First-principles data

Q: What does r2SCAN give for Ca₂Ni₂Sn₃ (C2/m)?
A: The modulus of the nickel nuclear quadrupole coupling e²Qq/h is 12.6 MHz and the highest ν_NQR(Ni) is 7.26 MHz.

Q: What does r2SCAN give for LaCu₃S₃ (R3̄)?
A: The average vibrational frequency of the lanthanum atoms is 116 cm^-1, the average vibrational frequency of the copper atoms is 103 cm^-1 and the average vibrational frequency of the sulfur atoms is 248 cm^-1.

Q: What does r2SCAN give for Mo₂Sb₃ (C2/m)?
A: The modulus of rigidity is 69.7 GPa, the Young's modulus E is 173 GPa, the Poisson's ratio (μ) is 0.24, the mass density is 8.71 g/cc, the bulk modulus B is 110 GPa and the AU is 0.71.

Q: What does r2SCAN give for LaAgW₂O₈ (P1̄)?
A: The average volume per atom is 13.8 Å3/atom.